Simulation summary

50ZnO-30GeO<sub>2</sub>-20WO<sub>3</sub> glass (mol%) | r2SCAN+rVV10 (remark: a learned potential made the glass) | amorphous limit of thermal conductivity (Cahill–Pohl) at 300 K 0.79 W/(m·K) | high-temperature k<sub>min</sub> from the Cahill model 0.86 W/(m·K) | longitudinal speed of sound 4.20 km s⁻¹ | transverse elastic wave velocity 2.22 km s⁻¹
MgO (Fm-3m), Ga on Mg's site next to N on O's site | HSE06 | (2+/+) charge transition level above the VBM 0.38 eV | (2+/+) charge transition level below the CBM 6.16 eV | (+/0) charge transition level above the VBM 1.58 eV | (+/0) charge transition level below the CBM 4.96 eV | (0/2-) charge transition level above the VBM 6.33 eV | (0/2-) charge transition level below the CBM 0.21 eV
Hf7ZrO16 (I-4m2) | r2SCAN (remark: signs depend on the cell's orientation) | r<sub>51</sub> 0.20 pm/V | r<sub>13</sub> 0.17 pm/V
Al3 Ni4 Si1 (P4/mmm) | r2SCAN | ρλ product along the least favorable axis 11.0 ×10⁻¹⁶ Ω m²